DFT results

We ran MACE-MPA-0 (machine-learned potential) on Cd6S2Se3Te (P31m) and found that its conventional cell volume is 357.3 Å³, its number of formula units Z is 1 and its volume per atom is 29.77 Å³.
We ran PBE on Ta2O5 (Pbam) and found that its conventional cell volume (Z = 2) is 251.4 Å³.
We ran r2SCAN+SOC on Ta12RhAuSb2 (Pmm2) and found that its conventional cell volume is 285.2 Å³ and its number of atoms in the cell is 16.
When Ga3Al2As4Sb (Imm2) is calculated with HSE06, the conventional cell volume is 482.2 Å³ and the number of formula units Z is 2.
When Sc2Pd2LiAu (Amm2) is calculated with HSE12s, the conventional cell volume (Z = 2) is 208.6 Å³.
When FeAlSn (I4mm) is calculated with SCAN, the conventional cell volume is 92.03 Å³ and the number of formula units Z is 2.
When InAuS (Cmme) is calculated with PBE+D3(BJ) (remark: doubtful: it relaxed to a cell whose proportions differ from the given one's by over 8%), the conventional cell volume (12 atoms) is 343.7 Å³.
We ran r2SCAN+rVV10 on ZrSe2S (P2_1/m) and found that its conventional cell volume (Z = 2) is 182.0 Å³.
When TiSi3NbC5 (P3m1) is calculated with r2SCAN, the conventional cell volume is 116.8 Å³, the number of formula units Z is 1 and the volume per atom is 11.68 Å³.
When YAl4N5 (I4/mmm) is calculated with AM05, the conventional cell volume is 198.5 Å³ and the number of formula units Z is 2.
We ran PBEsol on wurtzite HgS (P63mc) and found that its conventional cell volume (4 atoms) is 101.4 Å³ and its volume per atom is 25.36 Å³.
We ran PBEsol on KTiPCl (R3m) and found that its conventional cell volume (hexagonal axes, Z = 3) is 262.0 Å³ and its volume per atom is 21.83 Å³.
We ran vdW-DF-cx on La2Zn3 (P-3m1) and found that its conventional cell volume is 112.6 Å³ and its number of formula units Z is 1.
We ran N12 on TaNb5Ir2 (P-4m2) and found that its conventional cell volume (8 atoms) is 134.2 Å³.
We ran r2SCAN on Ti3Co2GeC3 (P4/mmm) and found that its conventional cell volume is 97.02 Å³ and its number of atoms in the cell is 9.
We ran r2SCAN on Ca2HfO4 (Pbca) and found that its conventional cell volume is 385.0 Å³, its number of atoms in the cell is 28 and its volume per atom is 13.75 Å³.